Simulation summary

r2SCAN predicts that Fe1 Ru3 Sc4 (space group I4/mmm) has a total magnetic moment of 0.00 μB/formula unit.
PBEsol gives Ce1 Cu1 O1 S1 (space group P4/nmm) a total magnetic moment of 0.96 μB/formula unit.
r2SCAN+rVV10 gives Ba2CoO2Cl2 (space group I4/mmm) (remark: another spin order may be lower) a total magnetic moment of 2.86 μB/formula unit.
vdW-DF2 predicts that Fe1 Ge2 (space group I4/mcm) (remark: in its own antiferromagnetic order) has a total magnetic moment of 0.00 μB/formula unit.
r2SCAN predicts that Al1 Ga1 La2 O6 (space group R-3) has a total magnetic moment of 0.00 μB/formula unit.
r2SCAN gives Sn1 Sr1 Zn1 (space group P6_3/mmc) a total magnetic moment of 0.00 μB/formula unit.
r2SCAN predicts that Ru1 Si3 U2 (space group P6/mmm) has a total magnetic moment of 0.00 μB/formula unit.
r2SCAN gives Cd2 P2 Se6 (space group R-3) a total magnetic moment of 0.00 μB/formula unit.
r2SCAN predicts that Ag1 Gd4 Mg2 Ni2 (space group Cmmm) has a total magnetic moment of 30.7 μB/formula unit.
r2SCAN+D4 gives Cl3 H1 O5 (space group P1) a total magnetic moment of 0.00 μB/formula unit.
PBEsol predicts that As1 Sc4 Te3 (space group Cmmm) has a total magnetic moment of 0.00 μB/formula unit.
r2SCAN predicts that Pd3 Rb2 Te4 (space group R-3m) has a total magnetic moment of 0.00 μB/formula unit.
PBE predicts that Ta4NbB5 (space group Cmcm) has a total magnetic moment of 0.00 μB/formula unit.
HSE06 predicts that La2Co4MgZn (space group Amm2) (remark: another spin order may be lower) has a total magnetic moment of 6.54 μB/formula unit.
r2SCAN gives B1 Lu2 N2 (space group Cmcm) a total magnetic moment of 0.00 μB/formula unit.
r2SCAN+U gives B2 F27 Fe7 (space group R-3) a total magnetic moment of 5.00 μB/formula unit.
r2SCAN predicts that Cr1 V5 W2 (space group I4/mmm) has a total magnetic moment of 0.00 μB/formula unit.
r2SCAN+rVV10 predicts that Ga2 O4 Pb1 (space group Ama2) has a total magnetic moment of 0.00 μB/formula unit.
r2SCAN predicts that Bi2 Lu3 O8 Zr3 (space group P4/mmm) has a total magnetic moment of 0.00 μB/formula unit.
r2SCAN+rVV10 gives gamma-GaSe (space group R3m) a total magnetic moment of 0.00 μB/formula unit.
HSEsol predicts that Fe3O4 (space group F-43m) (remark: another spin order may be lower) has a total magnetic moment of 9.00 μB/formula unit.
r2SCAN gives HfZrBr8 (space group P2) a total magnetic moment of 0.00 μB/formula unit.
r2SCAN+U gives F4 Fe1 Li2 (space group I4/mmm) a total magnetic moment of 0.00 μB/formula unit.
r2SCAN gives C1 N1 Ti2 (space group P6_3/mmc) a total magnetic moment of 0.00 μB/formula unit.